Simulation summary

DFT-r2SCAN run on Fr2ThF6 (Immm) finished: unit cell volume (18 atoms) = 409.7 Å³
PET-OMAD-S (machine-learned potential) run on cubic Pd₃Ru (Pm3̄m) finished: conventional cell volume (Z = 1) = 56.74 Å³
DFT-r2SCAN run on trigonal RbCs₂Cl₃ (P3̄m1) finished: unit cell volume = 243.2 Å³, number of atoms in the cell = 6
r2SCAN+rVV10 run on orthorhombic TaSbO₄ (Pbcn) finished: cell volume V (24 atoms) = 336.0 Å³
DFT-PBEsol run on orthorhombic Nb₇MoN₈ (Pmmm) finished: unit cell volume = 166.7 Å³, number of atoms in the cell = 16
r2SCAN+U run on cubic NiZnO₂ (Fd3̄m) finished: cell volume = 604.2 Å³, number of formula units Z = 16
DFT-r2SCAN run on orthorhombic PtLi₂H₂ (Immm) finished: unit cell volume = 98.60 Å³, number of formula units Z = 2
PET-OMat-S+D3(BJ) (machine-learned potential) run on trigonal Zr₂Sn₂S₇Se (P3m1) finished: unit cell volume = 270.3 Å³, number of formula units Z = 1, volume per atom = 22.53 Å³
PET-OMat-S (machine-learned potential) run on cubic InCuLi₂ (Fm3̄m) finished: unit-cell volume (16 atoms) = 249.3 Å³
r2SCAN+rVV10 run on LaRhC2 (P41) finished: conventional cell volume (Z = 4) = 240.5 Å³, volume per atom = 15.03 Å³
DFT-r2SCAN run on cubic Rh₇Dy₄Ge₆ (Im3̄m) finished: unit-cell volume (34 atoms) = 580.0 Å³
r2SCAN+U run on rhombohedral FeCd₂SbO₆ (R3) finished: volume of the unit cell (hexagonal axes) = 371.4 Å³, number of atoms in the cell = 30
DFT-PBEsol run on Sr2LaTaN4 (C2/m) finished: unit cell volume (Z = 2) = 247.6 Å³
HSE12+SOC run on YRhC2 (C2) finished: volume of the conventional unit cell (8 atoms) = 105.4 Å³, volume per atom = 13.17 Å³
DFT-PBEsol run on tetragonal Fe₅Si (P4/mmm) (remark: doubtful: it relaxed to a cell whose proportions differ from the given one's by over 8%) finished: unit-cell volume = 64.07 Å³, number of atoms in the cell = 6
r2SCANh run on triclinic Ti₅Cu₂O₁₁ (P1̄) finished: unit cell volume = 462.6 Å³, number of atoms in the cell = 36, volume per atom = 12.85 Å³